Computed values

Formula  Space group  Functional  Calculated largest Eg near the Fermi energy [eV]  Calculated highest occupied to lowest unoccupied eigenvalue gap [eV]
Pb2SnS2Se  Pm  hybrid DFT (HSE06)  0.463  0.463